Calculated properties

| crystal | space group | method | remark | B0 [GPa] |
|---|---|---|---|---|
| HfTi2Mn | Immm | DFT-r2SCAN | - | 140 |
| BaBeF4 (barium beryllium fluoride) | No. 62 | DFT-r2SCAN | - | 61 |
| Sc-Co-Pd compound Sc3CoPd2 | No. 123 | DFT-r2SCAN | - | 114 |
| N8Si5Zr | No. 82 | GFN1-xTB (tight binding) | doubtful: the cell is unstable against strain in DFT | 194 |
| BiAlSe2 (bismuth aluminum selenide) | No. 15 | r2SCAN+rVV10 | - | 66 |
| CaScS2 | R-3m | DFT-r2SCAN | - | 82 |
| La-Rh-Zn-Ga compound La2Rh4ZnGa3 | No. 115 | DFT-r2SCAN | - | 124 |
| TiVN2 (titanium vanadium nitride) | No. 194 | DFT-r2SCAN | - | 254 |
| Al5As2PSb2 | No. 160 | PET-MAD-S 1.6 (machine-learned potential) | - | 62 |
| Zr-Mn-Rh compound Zr4MnRh3 | No. 123 | DFT-r2SCAN | - | 140 |
| Sr-Ag-Zn-Ga compound Sr2Ag3Zn4Ga | No. 115 | DFT-r2SCAN | - | 58 |
| BrGdO4W | No. 2 | DFT-r2SCAN | - | 46 |